HSE06 run on KPuBr5 in C2/c finished: calculated minimum direct band gap = 2.00 eV
HSE06 run on Mg7NiSi4O16 in P-1 finished: calculated minimum direct band gap = 6.00 eV